1. Ag₃F₁₂Sb(001) surface (P1̄), terminated by a half layer of F over F and 2 F, from the bulk band edges: r²SCAN surface ionization potential 8.9 eV
2. GePbS₄Tl₂(100) surface (P2₁/c), terminated by Tl over S, from the bulk band edges: r2SCAN+rVV10 surface ionization potential 5.2 eV
3. K2PbCr2O8 (R-3m), (0001) surface, ending in K over 3 O, from the bulk band edges: r²SCAN surface ionization potential 4.9 eV
4. BrI₄Na₅(001) surface (I4/mmm), 15.8 Å thick film: GGA-PBEsol surface ionization potential 6.0 eV